B2 Mo3 in P4/mbm
functional: anisotropic Eliashberg theory in r2SCAN
anisotropic Eliashberg Tc (r2SCAN, with any spin-orbit correction): 6.7 K